Computed values

formula  space group  functional  electron density-of-states effective mass [m0]  N_c at 300 K [per cm³]  energy offset of the second conduction band from the first [eV]  hole mass [m0]  effective hole mass for density of states calculations [m0]  effective DOS N_v (T = 300 K) [per cm³]
C16H24N6O8  P-1  r2SCAN+rVV10  8.0  5.7e+20  0.22  20  12  1e+21